Calculated properties

ScZrRh₂ (Fm3̄m)
functional: AM05
unit-cell volume: 268.3 Å³
number of atoms in the cell: 16

zinc-blende GaN
functional: GGA-PBE
conventional cell volume (Z = 4): 94.15 Å³

SnSi₆Ge₅ (P1)
functional: GFN1-xTB (tight binding)
unit-cell volume: 254.4 Å³
number of atoms in the cell: 12

GeSb₄STe₆ (P3̄m1)
functional: rVV10
cell volume V: 382.1 Å³
number of atoms in the cell: 12
volume per atom: 31.84 Å³

BaPtSn (P6̄m2)
functional: MS-PBEl
unit cell volume (3 atoms): 90.55 Å³

YPbPSe (P4/mmm)
functional: MACE-MPA-0 (machine-learned potential)
conventional cell volume: 104.9 Å³
number of atoms in the cell: 4

BaCaGa₄O₈ (Imm2)
functional: GGA-PBEsol
volume of the conventional unit cell: 387.3 Å³
number of formula units Z: 2

SbSeO (C2)
functional: MACE-MPA-0+D3(BJ) (machine-learned potential)
remark: doubtful: it relaxed to a cell whose proportions differ from the given one's by over 8%
unit cell volume: 242.9 Å³
number of formula units Z: 4

Al2W3N6 (Cmcm)
functional: r²SCAN
unit-cell volume (Z = 4): 462.0 Å³

Hf₂CN (P4/nmm)
functional: r2SCAN-L
unit cell volume: 96.24 Å³
number of atoms in the cell: 8

Ba₄SnSiTe₈ (Pm)
functional: r2SCAN+rVV10
unit cell volume: 537.9 Å³
number of formula units Z: 1

ZrMn₆Sn₄P₂ (P6/mmm)
functional: r²SCAN
conventional cell volume: 234.1 Å³
number of formula units Z: 1

Co₃Pd₂Ni₃ (Pm)
functional: MACE-MPA-0 (machine-learned potential)
conventional cell volume (8 atoms): 97.77 Å³
volume per atom: 12.22 Å³

TaMo₃ (Immm)
functional: HSE12s
conventional cell volume (8 atoms): 126.9 Å³

(S₁₂)(CO₂) (P1̄)
functional: HSE06+D3
volume of the unit cell (15 atoms): 351.4 Å³

CsAgSi₂Cl₆ (Fm3̄m)
functional: r2SCAN+rVV10
unit cell volume: 1005 Å³
number of formula units Z: 4